Simulation summary

## Y$_{2}$NiZn (space group Amm2, No. 38)
r2SCAN results
energy above hull (E$_{hull}$): 38 meV atom⁻¹
cohesion energy: 3.93 eV/atom
electronic density of states at the Fermi level N(E$_{F}$): 0.85 per eV per atom
bare electronic specific heat coefficient γ: 8.04 mJ/(mol K²)
density ρ: 5.76 g/cm^3

## Ru$_{2}$I$_{3}$Br$_{3}$ (space group Pm, No. 6)
r²SCAN+rVV10 results
energy above hull (E$_{hull}$): 6 meV atom⁻¹
cohesion energy: 3.04 eV/atom
electronic density of states at the Fermi level N(E$_{F}$): 0.18 per eV per atom
bare electronic specific heat coefficient γ: 3.36 mJ/(mol K²)
density ρ: 5.73 g/cm^3
ΔE$_{f}$ with SOC: -0.265 eV/atom

## Mg5HfIr6 (space group Cmmm)
r2SCAN results
energy above hull (E$_{hull}$): 34 meV atom⁻¹
cohesion energy: 5.34 eV/atom
electronic density of states at the Fermi level N(E$_{F}$): 0.34 per eV per atom
bare electronic specific heat coefficient γ: 9.7 mJ/(mol K²)
density ρ: 13.27 g/cm^3
ΔE$_{f}$ with SOC: -0.518 eV/atom

## LaMgCoGe$_{2}$ (space group I$\bar{4}$m2, No. 119)
r2SCAN results
energy above hull (E$_{hull}$): 91 meV atom⁻¹
cohesion energy: 4.13 eV/atom
electronic density of states at the Fermi level N(E$_{F}$): 0.36 per eV per atom
bare electronic specific heat coefficient γ: 4.25 mJ/(mol K²)
density ρ: 6.16 g/cm^3